1. Cd3ZnTe4 (cadmium zinc telluride) (P-4m2): Stillinger-Weber (force field) unit cell volume 259.8 Å³, number of formula units Z 1
2. InAl2PSb2 (Imm2): PET-OMat-S+D3(BJ) (machine-learned potential) unit cell volume 331.4 Å³, number of atoms in the cell 12
3. ordered Ge0.5Si0.5O2 (I4_1md): RPBE unit cell volume 220.9 Å³, number of atoms in the cell 24
4. Hf-Ag-Pt-Zn compound HfAgPtZn (I-4m2): PBEsol unit cell volume (Z = 2) 131.4 Å³, volume per atom 16.42 Å³
5. MnFeO3(OH) (P2): r2SCAN+rVV10 unit cell volume (14 atoms) 118.2 Å³
6. ScSbSe (P4/nmm): SevenNet-0 (machine-learned potential) unit cell volume 149.4 Å³, number of atoms in the cell 6
7. Ga4Se3S (Pm): rVV10 unit cell volume (8 atoms) 198.7 Å³
8. MgLuNi2P2 (magnesium lutetium nickel phosphide) (P-3m1): r2SCAN+rVV10 unit cell volume 90.40 Å³, number of formula units Z 1
9. Cd2Zn2S3Se (Cmm2): BEEF-vdW unit cell volume 388.6 Å³, number of atoms in the cell 16, volume per atom 24.29 Å³
10. Au-Cu-Ag compound Au9CuAg2 (Cmmm): EAM (force field) unit cell volume 396.6 Å³, number of formula units Z 2
11. Mo-Ni compound MoNi5 (Cmmm): SevenNet-0 (machine-learned potential) unit cell volume (12 atoms) 138.5 Å³
12. In5GaN6 (indium gallium nitride) (P31m): GFN1-xTB (tight binding) unit cell volume 198.2 Å³, number of formula units Z 1, volume per atom 16.52 Å³